cesium copper protactinium selenide (Cs₂Cu₂PaSe₄) [C2/m]; r2SCAN+rVV10; average Bader volume of Cs: 35.9 Å^3; average Bader volume of Cu: 14.6 Å^3; average Bader volume of Pa: 21.1 Å^3; average Bader volume of Se: 32.0 Å^3
BaAu4As3 [P4/mmm]; DFT (r2SCAN); average Bader volume of Ba: 25.0 Å^3; average Bader volume of Au: 23.0 Å^3; average Bader volume of As: 20.1 Å^3